BaBi2O6 [P-31m], K on Ba's site, in equilibrium with the phases into which the crystal would decompose by r²SCAN with HSE06 band edges → defect formation energy E^f for a mid-gap Fermi level 1.99 eV
Bi1 Ca2 N1 Sr1 [P4/mmm], Ca(Sr), under the most favorable growth conditions for the defect by r²SCAN+rVV10 with HSE06 band edges → defect formation energy E^f for a mid-gap Fermi level -0.04 eV
type-II clathrate germanium, In(Ge), 96g site at (0.07, 0.07, 0.37), under growth conditions most favorable to the defect by r²SCAN with HSE06 band edges → defect formation energy E^f for a mid-gap Fermi level 1.09 eV
Cu2 Mg1 Sn1 Te4 [I-42m], Ni(Sn), under the most favorable growth conditions for the defect by r²SCAN+rVV10 with HSE06 band edges → defect formation energy E^f for a mid-gap Fermi level 1.17 eV
Al4 Se7 Sn1 [Pc], Vac(Al), Wyckoff position 2a at (0.5, 0.07, 0.0), chemical potentials most favourable to the defect by r²SCAN+rVV10 with HSE06 band edges → defect formation energy E^f for a mid-gap Fermi level 1.26 eV
scandium(III) sulfide (Sc2S3) [Fddd], P(S), Wyckoff position 32h (0.12, 0.37, 0.21), at the chemical potential limit most favourable to the defect by r²SCAN with HSE06 band edges (remark: further charges may be stable) → defect formation energy E^f for a mid-gap Fermi level 1.48 eV
Hf3 O12 Y4 [P-1], Cl(O), Wyckoff position 2i (0.48, 0.12, 0.41), at the chemical potential limit that most favours the defect by r²SCAN with HSE06 band edges → defect formation energy E^f for a mid-gap Fermi level 0.81 eV
Cu2 La2 O2 S1 Te1 [P4mm], Vac(S), under the most favorable growth conditions for the defect by r²SCAN with HSE06 band edges (remark: further charges may be stable) → defect formation energy E^f for a mid-gap Fermi level 1.81 eV
Ag3 Nb1 S4 [P-43m], Vac(Ag), under the most favorable growth conditions for the defect by r²SCAN+rVV10 with HSE06 band edges → defect formation energy E^f for a mid-gap Fermi level 0.33 eV
Cu1 Ge1 P1 S1 [R3m], Vac(P), under the most favorable growth conditions for the defect by r²SCAN with HSE06 band edges (remark: further charges may be stable) → defect formation energy E^f for a mid-gap Fermi level 2.23 eV
Au1 K2 P1 [Cmcm], Vac(K), under the most favorable growth conditions for the defect by r²SCAN+rVV10 with HSE06 band edges (remark: further charges may be stable) → defect formation energy E^f for a mid-gap Fermi level 0.44 eV
alpha-beryllium iodide, Vac(Be), μi fixed by the host's decomposition phases by r²SCAN+rVV10 with HSE06 band edges → defect formation energy E^f for a mid-gap Fermi level 1.99 eV
Mg1 O6 Pd1 Pt2 [Cmmm], Mg(Pd), μi fixed by the host's decomposition phases by r²SCAN with HSE06 band edges → defect formation energy E^f for a mid-gap Fermi level 1.00 eV
Ag2 Hg1 S4 Si1 [I-42m], Vac(Si), under the most favorable growth conditions for the defect by r²SCAN with HSE06 band edges → defect formation energy E^f for a mid-gap Fermi level 2.08 eV
β-silicon nitride, As(i), under the most favorable growth conditions for the defect by r²SCAN with HSE06 band edges (remark: further charges may be stable) → defect formation energy E^f for a mid-gap Fermi level 6.32 eV
B2 Ca1 Ge1 O6 [R-3], Li(Ca), under the most favorable growth conditions for the defect by r²SCAN with HSE06 band edges (remark: further charges may be stable) → defect formation energy E^f for a mid-gap Fermi level 0.54 eV
praseodymium oxytelluride (Pr2O2Te) [I4/mmm], Cl(O), under the most favorable growth conditions for the defect by r²SCAN with HSE06 band edges → defect formation energy E^f for a mid-gap Fermi level 1.24 eV
magnesium sulfide (MgS) [R3m], N(S), Wyckoff position 3a at (0, 0, 0.08), chemical potentials most favourable to the defect by r²SCAN with HSE06 band edges → defect formation energy E^f for a mid-gap Fermi level 1.54 eV
monosodium phosphoramidate (NaPO3NH3) [P63], O(N), μi fixed by the host's decomposition phases by r²SCAN with HSE06 band edges → defect formation energy E^f for a mid-gap Fermi level 1.58 eV
thallium bismuth telluride (TlBiTe2) [R-3m], Te(Tl), under the most favorable growth conditions for the defect by r²SCAN+rVV10 with HSE06 band edges (remark: further charges may be stable) → defect formation energy E^f for a mid-gap Fermi level 1.11 eV
calcium gallate (CaGa2O4) [P21/c], La(Ca), Wyck. 4e, frac. coords -0.0 0.21 0.13, defect's lowest-energy growth limit by r²SCAN with HSE06 band edges → defect formation energy E^f for a mid-gap Fermi level -0.99 eV
BaSbO2Cl [Cmcm], interstitial H, in the growth that favours it most by r²SCAN with HSE06 band edges → defect formation energy E^f for a mid-gap Fermi level 1.67 eV
Ba3(BO3)P [P63/mmc], Si on B's site, in the growth that favours it most by r²SCAN with HSE06 band edges → defect formation energy E^f for a mid-gap Fermi level 1.69 eV
α-gallium fluoride, F(i), under the most favorable growth conditions for the defect by r²SCAN with HSE06 band edges → defect formation energy E^f for a mid-gap Fermi level 2.62 eV